Simulation summary

Task: estimate the r2SCAN+rVV10 result for MgHgSe2 (P1) (at 300 K).
Answer: median phonon group velocity (heat-carrying modes, κ_max direction) 1.3 km s⁻¹ and median relaxation time of heat-carrying phonons along the highest-κ direction 2.8 ps

Task: estimate the r2SCAN+rVV10 result for monoclinic Ga2S3 (gallium(III) sulfide) (Cm) (600 K).
Answer: median phonon group velocity (heat-carrying modes, κ_max direction) 2.1 km s⁻¹ and median relaxation time of heat-carrying phonons along the highest-κ direction 8.3 ps

Task: estimate the r2SCAN+rVV10 result for orthorhombic TaNiS5 (Cmcm) (600 K).
Answer: median phonon group velocity (heat-carrying modes, κ_max direction) 2.5 km s⁻¹ and median relaxation time of heat-carrying phonons along the highest-κ direction 5.2 ps

Q: What does DFT-r2SCAN give for BaCu2O3 (Cmmm) (at 300 K)?
A: The median speed of the phonons responsible for heat conduction along the hardest heat-flow direction is 1.8 km s⁻¹ and the median relaxation time of heat-carrying phonons along the lowest-κ direction is 9.5 ps.

Task: estimate the DFT-r2SCAN result for orthorhombic SrSnS3 (Cmcm) (300 K).
Answer: median phonon group velocity (heat-carrying modes, κ_max direction) 2.1 km s⁻¹ and median relaxation time of heat-carrying phonons along the highest-κ direction 7.4 ps

Task: estimate the DFT-r2SCAN result for monoclinic Ga4SiO8 (C2/m) (600 K).
Answer: median speed of the phonons responsible for heat conduction along the hardest heat-flow direction 2.8 km s⁻¹ and median relaxation time of heat-carrying phonons along the lowest-κ direction 5.3 ps

Task: estimate the r2SCAN+rVV10 result for BaFe2Se3 (Pmc21) (at 300 K).
Answer: median phonon group velocity (heat-carrying modes, κ_max direction) 1.1 km s⁻¹ and median relaxation time of heat-carrying phonons along the highest-κ direction 2.0 ps

Task: estimate the r2SCAN+rVV10 result for hexagonal ordered InTe0.5Se0.5 (P-6m2) (300 K).
Answer: median phonon group velocity (heat-carrying modes, κ_max direction) 1.2 km s⁻¹ and median relaxation time of heat-carrying phonons along the highest-κ direction 37 ps

Q: What does DFT-r2SCAN give for monoclinic ScVO4 (scandium vanadate) (P2/c) (300 K)?
A: The median phonon group velocity (heat-carrying modes, κ_max direction) is 3.0 km s⁻¹ and the median relaxation time of heat-carrying phonons along the highest-κ direction is 0.72 ps.

Q: What does DFT-r2SCAN give for orthorhombic MgZrN2 (Pnma) (300 K)?
A: The median phonon group velocity (heat-carrying modes, κ_max direction) is 3.9 km s⁻¹ and the median relaxation time of heat-carrying phonons along the highest-κ direction is 23 ps.

Q: What does r2SCAN+rVV10 give for orthorhombic BaAu2SiS4 (I222) (300 K)?
A: The median phonon group velocity (heat-carrying modes, κ_max direction) is 1.2 km s⁻¹ and the median relaxation time of heat-carrying phonons along the highest-κ direction is 9.6 ps.

Task: estimate the r2SCAN+rVV10 result for InS (R3m) (at 300 K).
Answer: median speed of the phonons responsible for heat conduction along the hardest heat-flow direction 1.0 km s⁻¹ and median relaxation time of heat-carrying phonons along the lowest-κ direction 75 ps

Task: estimate the r2SCAN+U result for orthorhombic MnO(OH) (manganese oxyhydroxide) (Pnma) (600 K).
Answer: median speed of the phonons responsible for heat conduction along the hardest heat-flow direction 2.6 km s⁻¹ and median relaxation time of heat-carrying phonons along the lowest-κ direction 9.7 ps

Task: estimate the r2SCAN+rVV10 result for monoclinic Mn2SnS6 (C2/m) (300 K).
Answer: median phonon group velocity (heat-carrying modes, κ_max direction) 2.5 km s⁻¹ and median relaxation time of heat-carrying phonons along the highest-κ direction 14 ps

Q: What does r2SCAN+rVV10 give for orthorhombic BaSrMgSbP (Cmc21) (600 K)?
A: The median phonon group velocity (heat-carrying modes, κ_max direction) is 1.7 km s⁻¹ and the median relaxation time of heat-carrying phonons along the highest-κ direction is 6.1 ps.

Q: What does r2SCAN+rVV10 give for K2ZnTe2 (Ibam) (at 300 K)?
A: The median phonon group velocity (heat-carrying modes, κ_max direction) is 1.2 km s⁻¹ and the median relaxation time of heat-carrying phonons along the highest-κ direction is 7.2 ps.

Q: What does r2SCAN+rVV10 give for tetragonal AuAlSe2 (P42/m) (300 K)?
A: The median speed of the phonons responsible for heat conduction along the hardest heat-flow direction is 0.79 km s⁻¹ and the median relaxation time of heat-carrying phonons along the lowest-κ direction is 16 ps.

Task: estimate the r2SCAN+rVV10 result for tetragonal LaOI (lanthanum oxyiodide) (P4/nmm) (600 K).
Answer: median phonon group velocity (heat-carrying modes, κ_max direction) 1.8 km s⁻¹ and median relaxation time of heat-carrying phonons along the highest-κ direction 6.9 ps

Task: estimate the r2SCAN+rVV10 result for orthorhombic InAlSeS2 (Cmc21) (300 K).
Answer: median phonon group velocity (heat-carrying modes, κ_max direction) 1.8 km s⁻¹ and median relaxation time of heat-carrying phonons along the highest-κ direction 16 ps

Task: estimate the r2SCAN+U result for orthorhombic MnVO4 (Imma) (300 K).
Answer: median speed of the phonons responsible for heat conduction along the hardest heat-flow direction 2.6 km s⁻¹ and median relaxation time of heat-carrying phonons along the lowest-κ direction 7.9 ps

Task: estimate the DFT-r2SCAN result for AuGeAs (C2) (at 300 K).
Answer: median speed of the phonons responsible for heat conduction along the hardest heat-flow direction 1.2 km s⁻¹ and median relaxation time of heat-carrying phonons along the lowest-κ direction 120 ps

Task: estimate the r2SCAN+rVV10 result for trigonal La2GeI2 (P-3m1) (300 K).
Answer: median speed of the phonons responsible for heat conduction along the hardest heat-flow direction 0.96 km s⁻¹ and median relaxation time of heat-carrying phonons along the lowest-κ direction 66 ps

Task: estimate the r2SCAN+rVV10 result for orthorhombic Ac2NI2Cl (Ibam) (600 K).
Answer: median speed of the phonons responsible for heat conduction along the hardest heat-flow direction 1.1 km s⁻¹ and median relaxation time of heat-carrying phonons along the lowest-κ direction 5.1 ps

Task: estimate the DFT-r2SCAN result for orthorhombic SrIn2O4 (strontium indate) (Pnma) (300 K).
Answer: median speed of the phonons responsible for heat conduction along the hardest heat-flow direction 2.3 km s⁻¹ and median relaxation time of heat-carrying phonons along the lowest-κ direction 14 ps

Task: estimate the DFT-r2SCAN result for KSmP2S6 (P21) (at 300 K).
Answer: median speed of the phonons responsible for heat conduction along the hardest heat-flow direction 1.2 km s⁻¹ and median relaxation time of heat-carrying phonons along the lowest-κ direction 15 ps

Q: What does r2SCAN+rVV10 give for triclinic Li2C2N8·2H2O (P-1) (300 K)?
A: The median phonon group velocity (heat-carrying modes, κ_max direction) is 3.1 km s⁻¹.

Task: estimate the r2SCAN+rVV10 result for orthorhombic Rb2SnAs2 (Ibam) (300 K).
Answer: median phonon group velocity (heat-carrying modes, κ_max direction) 1.8 km s⁻¹ and median relaxation time of heat-carrying phonons along the highest-κ direction 3.3 ps

Task: estimate the r2SCAN+rVV10 result for orthorhombic CaBi2S4 (Pnma) (300 K).
Answer: median speed of the phonons responsible for heat conduction along the hardest heat-flow direction 1.3 km s⁻¹ and median relaxation time of heat-carrying phonons along the lowest-κ direction 22 ps

Task: estimate the r2SCAN+rVV10 result for orthorhombic InAlS3 (Cmc21) (300 K).
Answer: median phonon group velocity (heat-carrying modes, κ_max direction) 2.1 km s⁻¹ and median relaxation time of heat-carrying phonons along the highest-κ direction 6.6 ps

Task: estimate the DFT-r2SCAN result for Cs2ThF6 (Immm) (at 300 K).
Answer: median speed of the phonons responsible for heat conduction along the hardest heat-flow direction 1.1 km s⁻¹ and median relaxation time of heat-carrying phonons along the lowest-κ direction 8.4 ps

Q: What does DFT-r2SCAN give for tetragonal Sr2CoScPO3 (P4/nmm) (300 K)?
A: The median speed of the phonons responsible for heat conduction along the hardest heat-flow direction is 2.9 km s⁻¹ and the median relaxation time of heat-carrying phonons along the lowest-κ direction is 9.2 ps.

Q: What does r2SCAN+rVV10 give for triclinic TeSeF (P-1) (300 K)?
A: The median phonon group velocity (heat-carrying modes, κ_max direction) is 1.9 km s⁻¹ and the median relaxation time of heat-carrying phonons along the highest-κ direction is 5.0 ps.